DFT results

Within optB86b-vdW+U, Ca₂CuO₂F₂ (space group I4/mmm) is found to have a conventional cell volume (14 atoms) of 176.9 Å³. NiPdP (space group P-62m) was studied in r2SCAN, where its conventional cell volume equals 112.2 Å³ and its number of formula units Z equals 3. TiV₂W (space group Immm) was studied in PBEsol, where its conventional cell volume (Z = 2) equals 115.6 Å³. Within r2SCAN, Co4Al3Ge (space group P4/mmm) is found to have a conventional cell volume of 91.63 Å³, a number of formula units Z of 1 and a volume per atom of 11.45 Å³.